formula & symmetry & case & functional & remark & result \\
\hline
Al$_{5}$Pt$_{2}$Ba & Immm, orthorhombic & - & r2SCAN meta-GGA & - & phonon energy below which half of the resistivity at 77 K lies 6.5 meV \\
Zn2Ga2S5 & P-3m1 & - & optB88-vdW & - & volume 19.8 Å³ per atom \\
Sn$_{6}$AuPd$_{3}$ & R$\bar{3}$m, rhombohedral & - & r2SCAN meta-GGA & - & reflectance (450 nm) 68 %; reflectance (550 nm) 69 %; reflectance (633 nm) 65 %; reflectance (650 nm) 65 % \\
Zr3RhPt2Zn2Al & Amm2 & - & r2SCAN meta-GGA & - & states at the Fermi level 0.57 per eV per atom \\
NaGaCr2O8 & C2/m & - & r²SCAN with spin–orbit coupling & - & valence spin splitting 0.00 meV; valence spin splitting coefficient α 0.00 eV Å; conduction spin splitting 0.00 meV; conduction spin splitting coefficient α 0.00 eV Å \\
CrBi$_{2}$S$_{4}$ & P$\bar{1}$, triclinic & - & r²SCAN+rVV10 & - & energy of formation -0.60 eV per atom \\
ZnMg$_{2}$P$_{2}$ & P3m1, trigonal & native P interstitial (P$_{\mathrm{i}}$), defect formation energy minimized over growth conditions & r²SCAN with HSE06 band edges & - & formation energy with Fermi level at valence band top (charge +1) 1.19 eV; formation energy with Fermi level at valence band top (charge 0) 2.03 eV; formation energy with Fermi level at valence band top (charge -1) 2.62 eV; formation energy with Fermi level at valence band top (charge -2) 5.03 eV \\
Al$_{3}$PAs$_{2}$ & P6$_{3}$mc, hexagonal & - & HSE06 hybrid DFT & - & calculated band gap 2.36 eV \\
YLa$_{7}$ & Fm$\bar{3}$m, cubic & - & r2SCAN meta-GGA & - & mean Bader basin volume (La) 37.0 Å³; mean Bader basin volume (Y) 33.8 Å³ \\
Sn$_{4}$Au & I4$_{1}$/a, tetragonal & (101) surface, outermost layer Sn, subsurface Sn, Sn, Sn and Au and, on the other side, outermost layer Sn, subsurface Sn and Au & r2SCAN meta-GGA & - & mean surface energy 0.39 J/m²; mean tensile surface stress averaged over directions 1.2 N/m \\
HgRhF6 & R-3 & - & r2SCAN meta-GGA & - & energy above hull 0.0 meV/atom; cohesive energy 3.07 eV/atom; density 6.19 g/cm³; formation energy with spin-orbit coupling -1.672 eV/atom \\
InGaAl2Sb4 & P-4m2 & - & PBEsol+D3 & - & energy of formation -0.09 eV per atom \\
C$_{4}$H$_{12}$N$_{4}$O$_{6}$ & C2/c, monoclinic & - & HSE06 hybrid DFT & - & calculated band gap 5.41 eV \\
SnRh$_{2}$Ca & Fm$\bar{3}$m, cubic & - & r2SCAN meta-GGA & - & permittivity at 633 nm (ε1) 4.0; permittivity at 633 nm (ε2) 12 \\
HgCuSI & Pna2$_{1}$, orthorhombic & - & r²SCAN+rVV10 and r²SCAN & signs depend on the cell's orientation & piezoelectric stress coefficient (e15) 0.19 C/m²; piezoelectric stress coefficient (e24) 0.23 C/m²; piezoelectric stress coefficient (e31) -0.03 C/m²; piezoelectric stress coefficient (e32) 0.20 C/m²; piezoelectric stress coefficient (e33) 0.27 C/m² \\
CsNbO3 & P4mm & - & SCAN+rVV10 & doubtful & mean electron mass 0.52 electron masses \\
Na5Er4Si4O16F & I-4 & - & r2SCAN meta-GGA & 4f levels left out & energy above hull 3 meV/atom; density 5.53 g/cm³ \\
Mo$_{2}$WNb & Immm, orthorhombic & - & r2SCAN meta-GGA & - & absorption of a small sphere in water (400 to 700 nm) 10 μm²/μm³; absorption of a small sphere in water (700 to 1350 nm) 3.9 μm²/μm³ \\
Cu$_{2}$Rh$_{4}$Ba$_{3}$ & C2/m, monoclinic & - & r2SCAN meta-GGA & - & calculated band gap 0.00 eV \\
Tb2Ge2O7 & P41212 & - & r²SCAN+rVV10 & - & shear modulus 59 GPa; Young's modulus 157 GPa \\
Ca$_{3}$SrTe$_{4}$ & Cmmm, orthorhombic & Ca vacancy defect (Vac$_{\mathrm{Ca}}$), 4f site at (0.25, 0.25, 0.5) & r²SCAN+rVV10 with HSE06 band edges & - & transition level above valence band (-1/-2) 0.48 eV; transition level below conduction band (-1/-2) 1.83 eV \\
AuAg$_{2}$ & Cm, monoclinic & - & r2SCAN meta-GGA & - & shear modulus 29.0 GPa; Young's modulus 80.5 GPa; Poisson ratio 0.39; density 13.1 g/cm³; hydrostatic bulk modulus 117 GPa; universal anisotropy index 0.32 \\
monoclinic Ag2TeSeS2 & No. 9 & - & r²SCAN+rVV10 shifted to the HSE06 gap & - & refractive index at long wavelengths 3.08; electronic permittivity 9.47; refractive index at 589 nm 4.15; birefringence at long wavelengths 0.247; birefringence at 589 nm 0.639; onset of direct absorption at 1 per μm 1.94 eV \\
AlPt$_{5}$Ge & P4/mmm, tetragonal & - & r2SCAN meta-GGA & - & interband ε2 (3 eV) 15; interband ε2 (5 eV) 6.5 \\